DFT results

monoclinic TaNb$_2$SbO$_{10}$ (Pm) by MACE-MPA-0 (machine-learned potential) -> volume of the conventional unit cell (Z = 1) 202.3 Å³
Hf4Zr4N5 (Pmm2) by r²SCAN -> volume of the conventional unit cell 190.1 Å³, number of formula units Z 1
CsBi2O3I (R3m) by r²SCAN+rVV10 -> volume of the conventional unit cell (hexagonal axes) 615.7 Å³, number of formula units Z 3
hexagonal phosphorus pentoxide (R3c) by r²SCAN -> volume of the conventional unit cell (hexagonal axes) 1337 Å³, number of formula units Z 6
rhombohedral CsNi$_4$As$_2$ (R-3m) by r²SCAN -> volume of the conventional unit cell (hexagonal axes) 377.2 Å³, number of formula units Z 3
monoclinic InGaAlSe$_3$ (Cm) by rev-vdW-DF2 -> volume of the conventional unit cell (Z = 4) 637.1 Å³, volume per atom 26.55 Å³
tetragonal ordered Ta$_{1.5}$Nb$_{0.5}$Mo (P4/mmm) by LDA -> volume of the conventional unit cell (6 atoms) 98.75 Å³, volume per atom 16.46 Å³
monoclinic CaOCl (C2/m) by rVV10 -> volume of the conventional unit cell (Z = 4) 234.4 Å³
tetragonal Sr$_2$TiSnO$_6$ (P4/mmm) by GGA-PBE -> volume of the conventional unit cell 130.4 Å³, number of atoms in the cell 10
orthorhombic VRuCrPt (Pmmm) by GGA-PBEsol -> volume of the conventional unit cell (Z = 1) 52.36 Å³
rhombohedral Y$_2$Ni$_{16}$Zn (R3m) by r²SCAN -> volume of the conventional unit cell (hexagonal axes) 703.9 Å³, number of atoms in the cell 57
Ti3MoGa2 (P4/mmm) by SevenNet-0 (machine-learned potential) -> volume of the conventional unit cell 96.70 Å³, number of formula units Z 1, volume per atom 16.12 Å³
ScIn3BN5 (R3m) by GGA-PBEsol -> volume of the conventional unit cell (hexagonal axes) 404.1 Å³, number of formula units Z 3, volume per atom 13.47 Å³
cubic CsPbBr3 (Pm-3m) by LDA -> volume of the conventional unit cell 190.6 Å³, number of formula units Z 1
trigonal Zn$_6$SSe$_2$Te$_3$ (P3m1) by GGA-PBEsol -> volume of the conventional unit cell 294.9 Å³, number of atoms in the cell 12, volume per atom 24.58 Å³
orthorhombic RbTl$_3$Cl$_4$ (Cmmm) by r²SCAN+rVV10 -> volume of the conventional unit cell (16 atoms) 525.8 Å³